In3Te2Se (I4/mmm) was studied in r2SCAN+rVV10, where its energy above the convex hull equals 76 meV per atom, its E_coh per atom equals 3.04 eV per atom, its Fermi-level density of states equals 0.47 per eV per atom, its band value of the electronic specific heat coefficient equals 6.60 mJ/(mol K²), its theoretical density equals 6.68 g/cm3 and its formation energy with SOC equals -0.429 eV per atom.
Within PBEsol+DMFT, ZrNbAl3Ga (R3m) is found to have a Sommerfeld coefficient γ of 5.406 mJ/(mol K²).
VBe12 (I4/mmm) was studied in r2SCAN, where its Cv (T = 50 K) equals 3 J/(mol K), its Cv (T = 100 K) equals 31 J/(mol K), its Cv (T = 200 K) equals 129 J/(mol K), its Cv (T = 298 K) equals 202 J/(mol K), its Cv (T = 600 K) equals 285 J/(mol K) and its Cv (T = 1000 K) equals 309 J/(mol K).
Y5AsSe4 (Immm) was studied in a learned potential, quasi-harmonic to first order, at constant pressure, without any electrons' part, on a structure that the potential relaxed and DFT didn't, where its constant-pressure heat capacity at 300 K from a machine-learning potential equals 242 J/(mol K).
Within r2SCAN, Sc6Pb5 (Ibam) is found to have an energy above the convex hull of 0.0 meV per atom, an E_coh per atom of 4.04 eV per atom, a Fermi-level density of states of 0.62 per eV per atom, a band value of the electronic specific heat coefficient of 16.1 mJ/(mol K²), a theoretical density of 8.03 g/cm3 and a formation energy with SOC of -0.590 eV per atom.
Within r2SCAN, B20 MnGe is found to have a specific heat c at T = 300 K of 0.394 J/g·K and a Cel of 0.6 J/(mol K).
Within r2SCAN, SrTiTeO6 (P-31c) is found to have a Cv (T = 50 K) of 27.9 J/(mol K), a Cv (T = 100 K) of 67.5 J/(mol K), a Cv (T = 200 K) of 128.7 J/(mol K), a Cv (T = 298 K) of 165.6 J/(mol K), a Cv (T = 600 K) of 206.1 J/(mol K) and a Cv (T = 1000 K) of 217.8 J/(mol K).
Ni2Se3 (R-3) was studied in PBEsol+DMFT, where its Sommerfeld coefficient γ equals 7.645 mJ/(mol K²).